Ca2MnI6, Cu substitutional on Mn (CuMn) in a sheet, substitution level 1/4 by GGA-PBEsol → work function 5.86 eV